DFT results

We ran r2SCAN+U on Mg2Mn3O8 in R-3m and found that its distance to the convex hull is 0.0 meV/atom and its D_calc is 4.29 g/cm³.